Computed values

KSb2 in C2/m, at 300 K by r²SCAN+rVV10 -> lattice thermal conductivity 1.1 W/(m K), isotopically pure lattice thermal conductivity 1.1 W/(m K), lattice thermal conductivity in 100 nm grains 0.89 W/(m K), lattice thermal diffusivity 0.94 mm²/s, isochoric heat capacity 1.16 MJ/(m³ K), heat capacity weighted anharmonic linewidth percent of frequency 2.8